Computed values

compound & space group & method & total magnetization [μB per formula unit] \\
\hline
Hg$_3$Ta$_2$O$_2$F$_8$ & P1, no. 1 & r2SCAN+rVV10 & 0.00 \\